AlNi2Ba (Cmme) by the learned potential PET-OMat, at its own relaxed structure and not DFT's -> volume after relaxation with a machine learning potential 24.25 Å^3/atom, MLIP formation energy (MLIP-relaxed structures) -0.341 eV atom⁻¹, ΔE_MLIP vs. competing phases (all phases MLIP-relaxed) 52 meV/atom